First-principles data

## wurtzite GaP (P63mc)
PBEsol results
unit cell volume: 80.33 Å³
number of atoms in the cell: 4

## Rh-Mg-In compound Rh<sub>2</sub>MgIn (No. 123)
PBEsol results
unit cell volume (4 atoms): 61.71 Å³
volume per atom: 15.43 Å³

## Fe2Si3 (P-4c2)
PET-OMAD-S (machine-learned potential) results
volume of the conventional unit cell: 233.4 Å³
number of formula units Z: 4

## olivine-type ScLiSiO<sub>4</sub>
r²SCAN results
unit cell volume: 298.8 Å³
number of atoms in the cell: 28

## Ba<sub>2</sub>CoZnN (barium cobalt zinc nitride) (No. 123)
SevenNet-l3i5 (machine-learned potential) results
unit cell volume: 124.6 Å³
number of atoms in the cell: 5

## Y6GaSe3S2 (C2/m)
r²SCAN results
volume of the unit cell (24 atoms): 563.0 Å³

## Ge<sub>8</sub>H<sub>24</sub>N<sub>6</sub>NiO<sub>4</sub> (No. 2)
r2SCAN+rVV10 results
unit-cell volume: 510.1 Å³
number of formula units Z: 1

## ScTiIr2 (P4/mmm)
r²SCAN results
volume of the unit cell (4 atoms): 63.20 Å³

## Sc<sub>4</sub>GeBiTe<sub>2</sub> (No. 10)
HSE06 results
unit-cell volume: 197.5 Å³
number of atoms in the cell: 8

## Bi<sub>3</sub>EuO<sub>4</sub>Br<sub>4</sub> (No. 99)
r2SCAN+rVV10 results
volume of the conventional unit cell (12 atoms): 248.6 Å³

## Ge<sub>4</sub>SSe<sub>3</sub> (No. 65)
SOGGA results
unit cell volume: 327.4 Å³
number of atoms in the cell: 16

## SnO<sub>2</sub> (tin oxide) (No. 12)
PET-OMat-S (machine-learned potential) results
unit cell volume (24 atoms): 350.1 Å³

## MgPd7 (Fm-3m)
r²SCAN results
cell volume V: 480.0 Å³
number of formula units Z: 4
volume per atom: 15.00 Å³

## MoRuP (molybdenum ruthenium phosphide) (No. 189)
r2SCAN+rVV10 results
unit cell volume (9 atoms): 121.4 Å³

## Zn<sub>2</sub>MnSe<sub>3</sub> (zinc manganese selenide) (No. 9)
r²SCAN results
cell volume V: 564.0 Å³
number of atoms in the cell: 24
volume per atom: 23.50 Å³

## Sc-Ni-In compound Sc<sub>3</sub>Ni<sub>2</sub>In<sub>4</sub> (No. 174)
r²SCAN results
volume of the conventional unit cell (Z = 1): 172.7 Å³